Computed values

RPBE gives the (011) facet of IrGe in Pnma an O adsorption energy (RPBE) of 1.42 eV, an OOH adsorption energy (RPBE) of 3.36 eV and a difference in adsorption energy (O minus OOH) calculated with the RPBE functional of -1.94 eV.